Crystal	Symmetry	Method	Result
Sn2C8P2O7	R-3	r2SCAN+rVV10	volume of the conventional unit cell (hexagonal axes) 865.8 Å³; number of formula units Z 3
Al5NiFe4	P4/mmm	EAM (force field)	volume of the conventional unit cell (Z = 1) 134.1 Å³
auricupride (AuCu3)	-	revPBE	volume of the conventional unit cell 55.28 Å³; number of formula units Z 1
SnCuHf	P63mc	mBEEF	volume of the conventional unit cell (6 atoms) 107.3 Å³